Calculated properties

Within r2SCAN+U, NaFeGe2O6 in No. 15 (temp. 300 K) is found to have a Λ_median of heat-carrying phonons of 20 nm, a median velocity of the phonons responsible for heat conduction of 3.2 km s⁻¹ and a median lifetime of heat-carrying phonons of 5.3 ps.
Within r2SCAN+U, MnSnTeO6 in No. 150 is found to have a Mn-site μ_spin magnitude (incl. SOC) of 4.23 μB and a total spin mag. moment incl. SO coupling of 1.67 μB per formula unit.
Within r2SCAN, NiAuZn2 in No. 123 is found to have an optical reflectivity R at 450 nm of 42 %, an optical reflectivity R at 550 nm of 49 %, an optical reflectivity R at 633 nm of 65 % and an optical reflectivity R at 650 nm of 68 %.
Pd at infinite dilution in orthorhombic PtSi in No. 62 was studied in r2SCAN (remark: it replaces Pt), where its solution energy referenced to the solute chemical potential at saturation equals -0.02 eV and its misfit volume ΔV equals -0.9 Å³ per solute atom.
a (101)-oriented L10 VRh surface (film thickness 4.3 Å) was studied in r2SCAN (remark: doubtful: the cells may differ in a second way, such as a distortion that only some of them made, so their differences needn't come from the stated change), where its specific surface energy equals 2.35 J m-2.
Within r2SCAN+D3(BJ), HfZr3Se12 in No. 8 is found to have a harmonic average of the effective mass of holes over crystal directions of 0.561 mₑ and an excess enthalpy over a mechanical mixture of P21/m HfSe3 and P21/m ZrSe3 of 0.030 meV atom⁻¹.
Within the study of a defect (r2SCAN+rVV10, against HSE06's band edges), a substitutional As impurity at the Te site in wurtzite BeTe is found to have a defect formation enthalpy at mid-gap EF under the growth conditions most favourable to the defect of -0.31 eV.
LaAcS4 in No. 8 was studied in r2SCAN+rVV10, where its effective hole mass parallel to b equals 0.59 mₑ, its hole effective mass mh* at 16° to the [101] axis equals 0.69 mₑ and its hole effective mass mh* at 19° to the [10−1] axis equals 1.4 mₑ.
YAgSeS in No. 4 was studied in r2SCAN, where its C46 equals 0.1 GPa.
Within r2SCAN, MnPt2Cu5 in Pbam is found to have a Fermi-level density of states of 0.27 per eV per atom.
CeSi3N5 in No. 19 (temp. 300 K) was studied in r2SCAN, where its lattice heat conductivity equals 7.4 W m-1 K-1, its isotopically pure lattice thermal conductivity equals 7.4 W m-1 K-1, its lattice thermal conductivity at a grain size of 100 nm equals 4.1 W m-1 K-1, its phonon thermal diffusivity Dph equals 3.5 mm²/s, its constant-volume volumetric heat capacity ρc_v equals 2.13 MJ/(m³ K) and its heat-capacity-weighted anharmonic phonon linewidth as a percentage of frequency equals 0.90.
Within r2SCAN, CaLa2B10O19 in C2 is found to have a lattice vibrational free energy at 50 K of 117 meV atom⁻¹, a lattice vibrational free energy at 100 K of 116 meV atom⁻¹, a lattice vibrational free energy at 200 K of 111 meV atom⁻¹, a lattice vibrational free energy at 298 K of 101 meV atom⁻¹, a lattice vibrational free energy at 600 K of 45 meV atom⁻¹ and a lattice vibrational free energy at 1000 K of -77 meV atom⁻¹.
Within SCAN+rVV10, HfAuGa in No. 187 (remark: doubtful: it relaxed to a cell whose proportions differ from the given one's by over 8%) is found to have an average DOS within approximately ±0.4 eV of the Fermi level of 0.243 states/eV per atom.
Mg2SnSiAs4 in No. 82 was studied in r2SCAN+rVV10 and r2SCAN, where its C11 equals 89.5 GPa, its C12 equals 45.5 GPa, its C13 equals 50.3 GPa, its C33 equals 76.0 GPa, its C44 equals 39.8 GPa and its C66 equals 33.9 GPa.
Sr2AgAu6Al in No. 12 was studied in r2SCAN, where its Al-site Vzz equals -2.58 ×10²¹ V/m², its electric field gradient asymmetry η at the aluminum nucleus equals 0.26, its absolute value of eQV_zz/h at the aluminum nucleus equals 9.14 MHz and its maximum aluminum nuclear quadrupole resonance (NQR) frequency equals 2.70 MHz.
Within r2SCAN, ThSiSe in I4/mmm is found to have a σ_abs/V for a small spherical nanoparticle in water at λ = 400–700 nm of 9.6 μm²/μm³ and a σ_abs/V for a small spherical nanoparticle in water at λ = 700–1350 nm of 10 μm²/μm³.
Within r2SCAN+U, CoTi3V2(PO4)6 in No. 1 is found to have a C11 of 211 GPa, a C12 of 87.0 GPa, a C13 of 92.2 GPa, a C22 of 230 GPa, a C23 of 99.8 GPa and a C33 of 230 GPa.
Within r2SCAN, Pd3Cu3In2 in No. 47 is found to have an In-site Vzz of 3.15 ×10²¹ V/m², an electric field gradient asymmetry η at the indium nucleus of 0.81, an absolute value of eQV_zz/h at the indium nucleus of 58.9 MHz and a maximum indium nuclear quadrupole resonance (NQR) frequency of 9.27 MHz.
A Ba monovacancy in Ba2MgAs2 in No. 36 (under growth conditions most conducive to the defect, on the 4a site at (0, 0.04, 0)) was studied in r2SCAN+rVV10 with HSE06 band edges, where its energy of formation for net charge -1 with the electron chemical potential at the VBM equals 3.43 eV and its energy of formation for net charge -2 with the electron chemical potential at the VBM equals 3.67 eV.
Within DD-RSH-CAM, a substitutional Nb impurity at the W site in orthorhombic Sc2W3O12 (8d site (0.14, 0.4, 0.38)) (remark: further charges may be stable) is found to have a transition level ε(1−/2+) measured from the VBM of 3.09 eV and a transition level ε(1−/2+) measured down from the CBM of 5.17 eV.
A Cl monovacancy in BaCl2·H2O in No. 62 (4c site (0.4, 0.25, 0.38)) was studied in r2SCAN with HSE06 band edges, where its transition level ε(0/1+) measured from the VBM equals 5.19 eV, its transition level ε(0/1+) measured down from the CBM equals 1.42 eV, its transition level ε(1−/0) measured from the VBM equals 5.94 eV and its transition level ε(1−/0) measured down from the CBM equals 0.68 eV.
Within r2SCAN, amorphous Sn65Zn18Hf17 oxide (remark: a learned potential made the glass) is found to have a static relative permittivity of 14.4.
Within r2SCAN+D3(BJ), C7H7Cl2CuN7 in No. 2 (under 1.5 GPa) is found to have a volumetric change of -8.349 %.
Within r2SCAN, VW2MoCr in P21/m is found to have a C44 of 147 GPa, a C55 of 122 GPa, a C66 of 108 GPa, a C15 of 34.9 GPa, a C25 of -16.1 GPa and a C35 of -1.1 GPa.